DFT results

compound, symmetry, system, lab value, method, remark, surface energy [J/m^2]
CoIn2, Fddd, "(100) slab, d_slab = 6.4 Å", -, HSE06, doubtful: it includes the strain energy of another functional's geometry, -0.1
BaMgS2, Pnma, (102) slab, -, r²SCAN, -, 0.6
SiC, P3m1, (11-21) slab, SiC (phase not stated): mean surface energy 2.8 J/m² (ceramic), r²SCAN, may be polar, 3.2
Sr6InAl, I4/mmm, "(100) surface, 11.4 Å film", -, PBEsol, -, 0.5
SrCu2SiS4, I-42m, "(100) surface, 12.3 Å film", -, PET-OMAD-S (machine-learned potential), -, 0.4
In6GaSn2, C2/m, "(100) slab, d_slab = 18.6 Å", -, LDA, doubtful: it includes the strain energy of another functional's geometry, 0.6
Ba3Bi2O8, R-3m, (11-23) slab, -, r²SCAN, -, 0.5
Hf3TiN, C2/m, (20-1) slab, -, r²SCAN, -, 2.0
V2MoH, I-4m2, (103) surface, -, r²SCAN, -, 2.4
Zr2NiRuSi2, Pmc21, "(001) slab, non-spin-polarized", -, r²SCAN, -, 2.3
NaHf4N5, Immm, (010) slab, -, r²SCAN, -, 1.3
Fe3Co3Si2, R3m, (11-20) slab, -, r²SCAN, -, 2.4